Computed values

Calculations on Sr$_{2}$Fe$_{4}$GeP$_{3}$ (No. 38) with r²SCAN yield an energy above the ground-state hull of 53 meV atom⁻¹, an energy of cohesion of 4.26 eV/atom, a density of states at the Fermi level of 0.57 per eV per atom, a bare Sommerfeld coefficient of 13.3 mJ/(mol K²) and a calculated density of 5.13 g/cm3.
With r2SCAN+rVV10, we obtain for KAg$_{2}$AmTe$_{4}$ (No. 107) an energy above the ground-state hull of 2 meV atom⁻¹, an energy of cohesion of 3.26 eV/atom, a density of states at the Fermi level of 0.47 per eV per atom, a bare Sommerfeld coefficient of 8.88 mJ/(mol K²), a calculated density of 7.33 g/cm3 and an E$_{form}$ (SOC) of -0.765 eV/atom.
Calculations on Ba$_{6}$Pt$_{2}$AuBr$_{3}$ (No. 12) with r2SCAN+rVV10 yield an energy above the ground-state hull of 2 meV atom⁻¹, an energy of cohesion of 4.24 eV/atom, a density of states at the Fermi level of 0.70 per eV per atom, a bare Sommerfeld coefficient of 19.8 mJ/(mol K²), a calculated density of 6.33 g/cm3 and an E$_{form}$ (SOC) of -1.390 eV/atom.
With r²SCAN, we obtain for La$_{6}$Mg$_{2}$CoN (No. 87) an energy above the ground-state hull of 99 meV atom⁻¹, an energy of cohesion of 3.95 eV/atom, a density of states at the Fermi level of 1.08 per eV per atom, a bare Sommerfeld coefficient of 25.5 mJ/(mol K²) and a calculated density of 5.26 g/cm3.
With r²SCAN, we obtain for Ti$_{10}$RhSb$_{5}$ (No. 97) an energy above the ground-state hull of 8 meV atom⁻¹, an energy of cohesion of 4.66 eV/atom, a density of states at the Fermi level of 0.71 per eV per atom, a bare Sommerfeld coefficient of 26.9 mJ/(mol K²), a calculated density of 6.84 g/cm3 and an E$_{form}$ (SOC) of -0.598 eV/atom.
Calculations on Mo$_{70}$Ge$_{30}$ metallic glass (at.%) with r²SCAN (remark: a learned potential made the glass; some cells are partly ordered) yield a vibrational contribution to the entropy at 300 K of 3.92 k_B per atom and an energy of zero-point motion of 32.3 meV atom⁻¹.
Calculations on Fe$_{89}$Ta$_{11}$ metallic glass with r²SCAN (remark: a learned potential made the glass; some cells are partly ordered) yield a vibrational contribution to the entropy at 300 K of 3.66 k_B per atom and an energy of zero-point motion of 35.7 meV atom⁻¹.
With GGA-PBEsol, we obtain for TaSe$_{4}$ (No. 124) a lowest q = 0 optical phonon frequency ν$_{opt}$ (minus sign if imaginary) of 95.53 cm⁻¹, a directionally averaged linear coefficient of thermal expansion (CTE) at 300 K of 11.83 ppm/°C, a heat-capacity-weighted average of the mode Grüneisen parameters at 300 K of 1.115, a C$_{p}$(300 K) of 121.25 J/(mol K) and a S(298.15 K) of 181.45 J/(mol K).
With harmonic phonons in HSE06 (with PBEsol+U's Born charges), we obtain for SrV2O4 (C2221) (element: Sr) an upper-to-lower edge frequency ratio of the lowest phonon band gap (HSE06, 1 if no gap) of 1, a vibrational zero-point energy (ZPE) with the HSE06 hybrid functional of 65.2 meV atom⁻¹, a vibrational entropy at 298 K (HSE06) of 124.6 J/(mol K), a heat capacity at 298 K in the harmonic approximation (HSE06) of 135.8 J/(mol K), an average vibrational frequency of Sr (HSE06) of 169 cm⁻¹ and an average Sr force constant calculated with the HSE06 hybrid functional of 173 N/m.
With r²SCAN, we obtain for the Ni$_{3}$Al phase a relative volume change upon formation from the pure elements of -7.63 %, a formation energy of -163.6 kJ/mol, an E$_{hull}$ (compound itself excluded from the hull) of -20.0 kJ/mol, a modulus of elasticity of 261 GPa, a volume modulus of elasticity of 202 GPa and an elastic shear modulus of 102 GPa.
With r²SCAN, we obtain for Ti$_{2}$Nb$_{2}$Co (No. 139) an energy above the ground-state hull of 62 meV atom⁻¹, an energy of cohesion of 5.49 eV/atom, a density of states at the Fermi level of 0.88 per eV per atom, a bare Sommerfeld coefficient of 10.35 mJ/(mol K²) and a calculated density of 7.11 g/cm3.
With r²SCAN, we obtain for Ta$_{2}$FePt$_{9}$ (No. 123) an energy above the ground-state hull of 37 meV atom⁻¹, an energy of cohesion of 6.56 eV/atom, a density of states at the Fermi level of 0.15 per eV per atom, a bare Sommerfeld coefficient of 4.2 mJ/(mol K²), a calculated density of 19.56 g/cm3 and an E$_{form}$ (SOC) of -0.568 eV/atom.